First-principles data

* WMo intermetallic (space group Fd-3m, #227): r2SCAN (remark: doubtful) mean Fermi velocity ⟨vF⟩ 4.961 10⁵ m/s
* YRhC2 (yttrium rhodium carbide) (space group Amm2, #38): r2SCAN+D3(BJ)-ATM+SOC (remark: doubtful) mean Fermi velocity ⟨vF⟩ 3.652 10⁵ m/s
* Hf2ZrRh intermetallic (space group P4/mmm, #123): r2SCAN (remark: doubtful) mean Fermi velocity ⟨vF⟩ 3.191 10⁵ m/s
* TaW2Ag intermetallic (space group Fm-3m, #225): OFR2 (remark: doubtful) mean Fermi velocity ⟨vF⟩ 2.381 10⁵ m/s